Computed values

[HSE06] Tl2UI4F2 (space group C2/m): maximum absolute local magnetic moment on U (atomic-sphere integration) = 1.56 μ_B
[HSE06] bastnäsite (cerium fluorocarbonate): maximum absolute local magnetic moment on Ce (atomic-sphere integration) = 0.95 μ_B
[HSE06] V2Si4O11 (space group P-1): maximum absolute local magnetic moment on V (atomic-sphere integration) = 1.46 μ_B
[HSE06] K6NiBr8 (space group Fm-3m): maximum absolute local magnetic moment on Ni (atomic-sphere integration) = 1.69 μ_B